First-principles data

At the DFT (r2SCAN) level, orthorhombic Sr5(BO3)3Br (C2221, no. 20) shows a maximum phonon frequency of 1354 cm-1 and a frequency of the uppermost LO branch as q → 0 of 1354 cm-1.

At the r2SCAN+U level, CuNiRhF6 (P42nm) (remark: has imaginary modes; may be too low, without LO-TO splitting) shows a maximum phonon frequency of 526 cm-1.

At the DFT (r2SCAN) level, monoclinic CuCdAlS3 (Cm, no. 8) shows a maximum phonon frequency of 502 cm-1, a frequency of the uppermost LO branch as q → 0 of 502 cm-1, a centroid of the phonon DOS of 222 cm-1, an equivalent Debye temperature for the first phonon frequency moment of 427 K, a largest gap in the vibrational density of states (VDOS) of 21 cm-1 and a zero-point vibrational energy of 41.4 meV/atom.

At the DFT (r2SCAN) level, In2P2O7 (P21/c) shows a maximum phonon frequency of 1254 cm-1 and a frequency of the uppermost LO branch as q → 0 of 1254 cm-1.

According to DFT (r2SCAN), monoclinic Ag2TeO3 (P21/c, no. 14) has a maximum phonon frequency of 710 cm-1, a centroid of the phonon DOS of 233 cm-1, an equivalent Debye temperature for the first phonon frequency moment of 448 K, a largest gap in the vibrational density of states (VDOS) of 219 cm-1, a zero-point vibrational energy of 43.4 meV/atom and a specific heat at constant volume at 298 K of 0.329 J/(g K).

According to r2SCAN+rVV10, monoclinic BiSbF8 (P21/m, no. 11) has a maximum phonon frequency of 710 cm-1 and a frequency of the uppermost LO branch as q → 0 of 710 cm-1.

At the r2SCAN+U level, monoclinic Sr8Fe2Ru2O13 (C2/m, no. 12) shows a maximum phonon frequency of 812 cm-1, a frequency of the uppermost LO branch as q → 0 of 811 cm-1, a centroid of the phonon DOS of 274 cm-1, an equivalent Debye temperature for the first phonon frequency moment of 525 K, a largest gap in the vibrational density of states (VDOS) of 86 cm-1 and a zero-point vibrational energy of 50.9 meV/atom.

According to r2SCAN+rVV10, orthorhombic Cs2MnSe2 (Ibam, no. 72) has a maximum phonon frequency of 232 cm-1, a frequency of the uppermost LO branch as q → 0 of 232 cm-1, a centroid of the phonon DOS of 102 cm-1, an equivalent Debye temperature for the first phonon frequency moment of 195 K, a largest gap in the vibrational density of states (VDOS) of 32 cm-1 and a zero-point vibrational energy of 18.9 meV/atom.

According to DFT (r2SCAN), YAgOTe (P4/nmm) has a maximum phonon frequency of 545 cm-1, a frequency of the uppermost LO branch as q → 0 of 532 cm-1, a centroid of the phonon DOS of 185 cm-1, an equivalent Debye temperature for the first phonon frequency moment of 355 K, a largest gap in the vibrational density of states (VDOS) of 56 cm-1 and a zero-point vibrational energy of 34.4 meV/atom.

According to r2SCAN+U+rVV10, monoclinic TiCl3 (C2/c, no. 15) has a maximum phonon frequency of 408 cm-1, a centroid of the phonon DOS of 198 cm-1, an equivalent Debye temperature for the first phonon frequency moment of 379 K, a largest gap in the vibrational density of states (VDOS) of 18 cm-1, a zero-point vibrational energy of 36.8 meV/atom and a specific heat at constant volume at 298 K of 0.591 J/(g K).

At the r2SCAN+U level, orthorhombic Mg30MnFeO32 (Pmmm, no. 47) shows a maximum phonon frequency of 695 cm-1, a frequency of the uppermost LO branch as q → 0 of 693 cm-1, a centroid of the phonon DOS of 392 cm-1, an equivalent Debye temperature for the first phonon frequency moment of 752 K, a largest gap in the vibrational density of states (VDOS) of 0 cm-1 and a zero-point vibrational energy of 72.9 meV/atom.

According to r2SCAN+U, NiCrTeO6 (P-31c) (remark: has imaginary modes; may be too low, without LO-TO splitting) has a maximum phonon frequency of 718 cm-1.